Calculated properties

Compound; Space group; Case; Theory; Remark; Result
monoclinic CuIrNi4; No. 12; -; r²SCAN; metallic, and in good metals electrons carry most of the heat; "bulk-to-shear modulus ratio 2.31; longitudinal acoustic velocity 5.48 km/s; v_t 2.87 km/s; average speed of sound 3.21 km/s; θ_D 425 K; κ_min 1.2 W/mK"
monolayer InSe on Os(10-10); -; -; r2SCAN+rVV10 with HSE06 band edges; "the sheet didn't stay whole; this method failed a lab check: a barrier's change between two contacts, against spectra"; "φ_Bn 0.922 eV; φ_Bp 1.49 eV"
orthorhombic MnN4Nb2Sr; No. 63; -; r²SCAN; -; "electric field gradient V_zz at Sr -5.54 ×10²¹ V/m²; η of the EFG at Sr 0.53; absolute value of eQV_zz/h at the strontium nucleus 40.9 MHz; highest-frequency Sr NQR line 6.65 MHz; electric field gradient V_zz at Mn -2.95 ×10²¹ V/m²; η of the EFG at Mn 0.18"
monoclinic Al2Sc2Zn; No. 12; -; r²SCAN; -; magnetization M 0.00 Bohr magnetons per atom
rhombohedral AsBiPd6; No. 166; -; PBEsol; -; mean density of states in a window of roughly ±0.2 eV centred on E_F 0.604 states/eV per atom
TiNb2Mo3; Amm2; -; PBEsol; -; "mean density of states in a window of roughly ±0.2 eV centred on E_F 0.967 states/eV per atom; Hill shear modulus 66.10 GPa; Young's modulus (Voigt–Reuss–Hill average) 179.7 GPa; Drude ħω_p (rms average over x, y and z) 6.419 eV; orientation-averaged ρλ product 6.735 10⁻¹⁶ Ω m²; Poisson's ratio (Voigt–Reuss–Hill average) 0.359"
tetragonal yttrium orthoniobate; No. 88; ε_biax = +0.8% in the (001) plane; r²SCAN; -; "energy relative to the unstrained structure 1.674 meV per atom; average in-plane stress (σ_xx + σ_yy)/2 (tensile > 0) 2.666 GPa"
monoclinic S6Te2Zr; No. 12; -3% biaxial strain in (001), no Poisson relaxation; HSE06+D3(BJ); -; lowest optical-branch frequency at the BZ center (negative for an imaginary mode) -62.75 cm-1
cubic Ba2MnO6Pu; No. 225; -; r2SCAN+U; -; "absolute value of eQV_zz/h at the manganese nucleus 2.44 MHz; highest-frequency Mn NQR line 0.710 MHz; electric field gradient V_zz at O 6.77 ×10²¹ V/m²; η of the EFG at O 0.01; absolute value of eQV_zz/h at the oxygen nucleus 4.19 MHz; highest-frequency O NQR line 1.26 MHz"
GeAsSe; Pnna; F on Se's site; HSE06; -; emission FWHM at room temperature for hole capture in charge state 0 0.45 eV
trigonal N2SeTh2; No. 164; 600 K; r²SCAN; -; "cubic anharmonic force as a percentage of the harmonic force at classical thermal displacements 17; four-phonon percentage of the total scattering rate of heat-carrying phonons 11; coherences' conductivity κ_C as a percentage of total lattice thermal conductivity 2"
orthorhombic AgBaZn2; No. 59; -; r²SCAN; -; "plasma frequency ω_p 4.50 eV; Fermi-surface rms average of v_F 6.18 ×10⁵ m/s; product of resistivity and mean free path 16.8 ×10⁻¹⁶ Ω m²; lowest plasma frequency ω_p 2.34 eV; ω_p,max 5.44 eV; best-axis ρλ 12.2 ×10⁻¹⁶ Ω m²"
Ta4Ti2SnPb; C2; -; r2SCAN+SOC; doubtful: it includes the strain energy of another functional's geometry; E_form -0.03 eV/atom
monoclinic CdMgSeTe; No. 9; -; HSE06; -; computed E_g 2.34 eV
monoclinic BaPd2S4; No. 11; Cl_S, crystallographic site 2e at (0.8, 0.25, 0.51), synthesis conditions most favoring the defect; r2SCAN with HSE06 band edges; -; formation energy with the Fermi level at midgap 1.32 eV
triclinic FLa3Mo4O16; No. 2; Dy_La, Wyckoff 2i, x = 0.22, y = 0.72, z = 0.38, growth conditions giving the defect its lowest formation energy; r2SCAN with HSE06 band edges; -; defect formation energy at the valence band maximum (q = 0) 0.35 eV